Calculated properties

Within r2SCAN+rVV10, wurtzite AlSb (P63mc) (at 300 K) is found to have a 50% thermal conductivity accumulation frequency at 100 nm grain size of 74 1/cm and a 90% thermal conductivity accumulation frequency at 100 nm grain size of 124 1/cm.
Within hybrid DFT (HSE06), silver sulphide (No. 19) is found to have a calculated lowest direct bandgap of 0.151 eV. When Ag2S (α, P21/c) is measured, the band gap is 0.9 eV (bulk, approximate value).
Within hybrid DFT (HSE06), a random solid solution of Mg0.5Zn0.5V2O4 (No. 88) is found to have a calculated energy band gap of 2.79 eV.
Within r2SCAN+rVV10, Cl2IK7O2 (No. 139) is found to have a distance between the nearest potassium and oxygen atoms of 2.49 Å, a distance between the nearest potassium and chlorine atoms of 3.12 Å and a distance between the nearest potassium and iodine atoms of 3.64 Å.
MgO2Sr (No. 62) was studied in DFT (r2SCAN), where its second-order elastic constant C11 equals 167 GPa, its second-order elastic constant C12 equals 47.6 GPa, its second-order elastic constant C13 equals -13.5 GPa, its second-order elastic constant C22 equals 215 GPa, its second-order elastic constant C23 equals 52.3 GPa and its second-order elastic constant C33 equals 109 GPa.
Within DFT (r2SCAN), AlAsIn3NP2 (No. 6) is found to have an average nearest-neighbor distance for aluminum atoms of 2.127 Å and an average nearest-neighbor distance for indium atoms of 2.321 Å.
NdNiB5O10 (P21/c) was studied in r2SCAN+U, where its G-modulus equals 83.9 GPa, its Young's modulus (Y) equals 216 GPa, its negative ratio of transverse to axial strain equals 0.28, its crystal density equals 4.46 g/cm^3, its bulk modulus (K) equals 163 GPa and its universal anisotropy factor AU equals 0.53.
Within DFT (r2SCAN), B4F2O6Sr (No. 2) (remark: without LO-TO splitting) is found to have a highest Γ-point phonon frequency of 1445 1/cm.
Within DFT (r2SCAN), Co4CuLa (No. 187) is found to have a ρλ along the worst axis of 16.3 ×10⁻¹⁶ Ω m² and a spin polarization P of the electric current of 44 %.
CoGa3Mg2 (No. 194) was studied in DFT (r2SCAN), where its formation energy equals -0.16 eV/atom.
Within hybrid DFT (HSE06), Cu substituting for Zn in CaZnGe (P63/mmc) (1 in 8) is found to have a DOS within ~0.4 eV of EF of 0.178 states/eV per atom.
Ca3In2P4(110) surface (No. 58) (P termination above In, Ca and P) was studied in DFT (r2SCAN), where its E − E_VBM of occupied surface states equals 0.10 eV and its directionally averaged tensile surface stress equals 0.1 N/m.
Within r2SCAN+rVV10 with HSE06 band edges, P-62m NaO(10-10) on F-43m LiZnN(110) is found to have a valence-band offset (NaO minus LiZnN) of -1.82 eV and a conduction-band offset (NaO minus LiZnN) of 0.26 eV.
Within r2SCAN with HSE06 band edges, the F_O defect in Gd2S3-type yttria (No. 62) (site 4c at 0.03 0.25 0.39, in the growth that favours it most) is found to have a formation energy at the VBM for charge state +1 of -3.85 eV and a formation energy at the VBM for charge state 0 of 0.41 eV.
Within rVV10, In3Ga3SSe5 (Cm) (+1% biaxial strain in the (001) plane) is found to have a strain energy Es of 0.942 meV/atom and a mean in-plane normal stress in the tension-positive convention of 0.531 GPa.
Within DFT (r2SCAN), AgCa2S4Y (No. 10) is found to have an Ag phonon band center of 38 1/cm, a Ca phonon band center of 185 1/cm, an Y phonon band center of 139 1/cm and a S phonon band center of 214 1/cm.
Br8CsTiTl2 (No. 10) was studied in r2SCAN+rVV10, where its electronic density of states N(EF) with SO coupling equals 0.04 per eV per atom.
Within r2SCAN+rVV10 with HSE06 band edges, the F_S defect in molybdenum sulfide selenide (No. 164) (in the growth that favours it most) is found to have a ΔHf (EF = E_VBM + Eg/2) of 1.48 eV.
The Tm_Li defect in AlK2LiP2 (No. 72) was studied in r2SCAN with HSE06 band edges (remark: 4f levels left out), where its (+2/+1) CTL above the VBM equals 1.62 eV, its (+2/+1) CTL below the CBM equals 1.03 eV, its (+1/0) CTL above the VBM equals 2.35 eV and its (+1/0) CTL below the CBM equals 0.29 eV.
ordered Hg0.5Zn0.5Se0.125S0.125Te0.75 (No. 1) was studied in DFT-PBEsol, where its mean Se–neighbor distance (4 nearest neighbors) equals 2.627 Å.
GeMn2 (No. 139) was studied in DFT (r2SCAN) (remark: metallic, and in good metals electrons carry most of the heat), where its bulk/shear modulus ratio equals 1.73, its longitudinal speed of sound equals 4.71 km s⁻¹, its transverse acoustic velocity equals 2.69 km s⁻¹, its average acoustic velocity equals 2.99 km s⁻¹, its Debye temperature θD equals 362 K and its minimum lattice contribution to the thermal conductivity equals 0.93 W m⁻¹ K⁻¹.
Within DFT (r2SCAN), Ba8In2Ir (No. 12) is found to have an electric field gradient asymmetry η at the indium nucleus of 0.72.
Within PBEsol+DMFT, Al2InNi5 (No. 65) is found to have a largest long-lived d-shell local moment in the paramagnetic state of 0.074 μ_B, a max. d-shell μ_inst of 0.992 μ_B and a m*/m_band of 1.333.
Ag2LaSb2Sr (No. 164) was studied in revTPSS, where its mean atomic volume equals 27.0 Å³/atom.
CuAl2-type NiTa2 (+1.5% biaxial strain in the (001) plane) was studied in hybrid DFT (HSE06), where its DOS within ~0.2 eV of EF equals 0.701 states/eV per atom, its strain energy Es equals 9.701 meV/atom and its mean in-plane normal stress in the tension-positive convention equals 6.586 GPa.
Within PET-OMat-S (machine-learned potential), C2GaGeW4 (No. 187) is found to have an isotropic shear modulus μ (Hill approximation) of 65.93 GPa, a VRH Young's modulus of 178.6 GPa, a C11 of 278.9 GPa, a C12 of 125.0 GPa, a C13 of 196.0 GPa and a C33 of 269.5 GPa.
Within DFT (r2SCAN), Cs2Cu5Se4 (Cmcm) is found to have a Cu 3d contribution to N(EF) in states per eV per Cu atom of 0.35 and a Se 4p contribution to N(EF) in states per eV per Se atom of 0.52.
The Mo_Ge defect in GeO8Zr3 (No. 121) (1 in 4) was studied in HISS (remark: doubtful), where its calculated largest energy gap near the Fermi level equals 4.282 eV.
TiMnIrGe (F-43m) was studied in DFT (r2SCAN), where its G-modulus equals 118 GPa, its Young's modulus (Y) equals 304 GPa, its negative ratio of transverse to axial strain equals 0.29, its crystal density equals 11.5 g/cm^3, its bulk modulus (K) equals 240 GPa and its universal anisotropy factor AU equals 0.00.
Ba3O7Sr4 (No. 166) was studied in DFT (r2SCAN), where its crystal density equals 5.50 g/cm^3, its energy relative to the most stable decomposition products equals 22 meV/atom and its atomization energy per atom equals 5.23 eV/atom.
Within r2SCAN+rVV10 shifted to the HSE06 gap, Cl6NaPuTl (No. 163) is found to have a real part of the refractive index at 589 nm with the electric field perpendicular to c of 1.99 and an index of refraction for c-polarized light (589 nm) of 2.00.
Cr2Te4Zn (No. 227) was studied in r2SCAN+rVV10, where its G-modulus equals 29.3 GPa, its Young's modulus (Y) equals 75.8 GPa, its negative ratio of transverse to axial strain equals 0.29, its crystal density equals 6.19 g/cm^3, its bulk modulus (K) equals 60.6 GPa and its universal anisotropy factor AU equals 0.20.